harmonic phonons (r²SCAN+U, with PBEsol+U's Born charges) gives hureaulite (Mn$_{5}$(HPO$_{4}$)$_{2}$(PO$_{4}$)$_{2}$·4H$_{2}$O) a mean phonon frequency by r2SCAN+U of 765 cm⁻¹, a top of the phonon spectrum by r2SCAN+U of 3600 cm⁻¹, a zero-point energy by r2SCAN+U of 142.3 meV per atom and a harmonic heat capacity at 298 K by r2SCAN+U of 562 J/(mol K).
harmonic phonons (r²SCAN+U, with PBEsol+U's Born charges) gives Li7Mn2O6F3 (C2/m) a mean phonon frequency by r2SCAN+U of 390 cm⁻¹, a top of the phonon spectrum by r2SCAN+U of 729 cm⁻¹, a zero-point energy by r2SCAN+U of 72.5 meV per atom and a harmonic heat capacity at 298 K by r2SCAN+U of 333 J/(mol K).